We ran r2SCAN+rVV10 on GeH3AsO6 (P1) and found that its cell volume is 96.47 Å³ and its number of atoms in the cell is 11.
When InMg2NaF8 (Cmmm) is calculated with r²SCAN, the cell volume (24 atoms) is 297.1 Å³.
We ran r2SCAN+rVV10 on Cs2BIBr6 (C2/c) and found that its cell volume is 1401 Å³, its number of formula units Z is 4 and its volume per atom is 35.03 Å³.
We ran HSE on AgPdSc (Fmm2) and found that its cell volume is 214.4 Å³, its number of formula units Z is 4 and its volume per atom is 17.87 Å³.
We ran r2SCAN+D3(BJ) on YLiOSe (R3m) and found that its cell volume (hexagonal axes, Z = 3) is 203.2 Å³.
When Mn2ZnGa (P4/mmm) is calculated with r²SCAN, the cell volume is 56.96 Å³ and the number of atoms in the cell is 4.
We ran LDA on β-Si3N4 (P63/m) and found that its cell volume is 144.6 Å³ and its number of atoms in the cell is 14.
When AgIn15Sn16O56 (R-3) is calculated with r²SCAN, the cell volume (hexagonal axes, 264 atoms) is 3226 Å³.
We ran r²SCAN on Ir3Th (Pm-3m) and found that its cell volume (4 atoms) is 70.56 Å³.
We ran r²SCAN on VMoC (Cmmm) and found that its cell volume (12 atoms) is 142.0 Å³.
We ran GGA-PBE on Ge4SnSiN8 (Pm) and found that its cell volume is 184.6 Å³ and its number of atoms in the cell is 14.
We ran PBE+D3(BJ) on SbGaAs2 (P-4m2) and found that its cell volume is 110.5 Å³ and its number of atoms in the cell is 4.
We ran r2SCAN+rVV10 on GaMgBiS4 (P4/nnc) and found that its cell volume (Z = 4) is 633.9 Å³.
When Lu5SbBi4 (I4/m) is calculated with r²SCAN, the cell volume is 590.4 Å³ and the number of atoms in the cell is 20.
We ran r²SCAN on SnRuHf (Pnma) and found that its cell volume is 229.6 Å³ and its number of atoms in the cell is 12.
We ran GGA-PBEsol on ZnLaGe2 (P21/m) and found that its cell volume (Z = 2) is 166.3 Å³ and its volume per atom is 20.79 Å³.
When GaTlSSe (R3m) is calculated with GGA-PBEsol, the cell volume (hexagonal axes, Z = 3) is 265.7 Å³.
We ran MACE-MPA-0 (machine-learned potential) on Zn4Rh3Ru3Cr2 (Pmmm) and found that its cell volume (Z = 1) is 163.0 Å³.
When M'-type TaLuO4 is calculated with GGA-PBE, the cell volume (Z = 2) is 147.0 Å³ and the volume per atom is 12.25 Å³.
When AlAgZr (P-6m2) is calculated with r²SCAN, the cell volume (3 atoms) is 55.92 Å³.
We ran BLYP on ZnNb2Zr2 (I4/mmm) and found that its cell volume (Z = 2) is 202.4 Å³.
We ran r2SCAN+SOC on GaPd2Mg6 (P-3m1) and found that its cell volume (Z = 1) is 162.3 Å³.
When CuSnOF7 (P-1) is calculated with r2SCAN+rVV10, the cell volume (Z = 8) is 975.2 Å³.
When NiClI (R3m) is calculated with PET-OMat-S+D3(BJ) (machine-learned potential), the cell volume (hexagonal axes, 9 atoms) is 208.7 Å³ and the volume per atom is 23.19 Å³.
We ran HSE on MgSrAsF (P4/nmm) and found that its cell volume is 167.2 Å³, its number of formula units Z is 2 and its volume per atom is 20.90 Å³.
When SnIn4Se8 (R3m) is calculated with GGA-PBEsol, the cell volume (hexagonal axes, Z = 3) is 1041 Å³.
When Na2Be2O3 (P21/c) is calculated with r²SCAN, the cell volume (Z = 2) is 124.7 Å³ and the volume per atom is 8.910 Å³.
We ran r²SCAN on Mn3Li3GeAs2 (P-62m) and found that its cell volume is 143.0 Å³ and its number of atoms in the cell is 9.
When NeWI3 (P-6) is calculated with r2SCAN+rVV10, the cell volume (Z = 2) is 351.3 Å³ and the volume per atom is 35.13 Å³.
When Sn3Si4C3 (Cm) is calculated with HSE, the cell volume is 325.3 Å³ and the number of formula units Z is 2.
We ran r²SCAN on InTaTi6 (R-3m) and found that its cell volume (hexagonal axes) is 436.1 Å³ and its number of formula units Z is 3.
When W7Al (Im-3m) is calculated with r²SCAN, the cell volume is 251.4 Å³ and the number of atoms in the cell is 16.